DFT results

triclinic NaRaP3O9·3H2O (space group P-1)
functional: r2SCAN0
magnetic moment per formula unit: 0.00 μB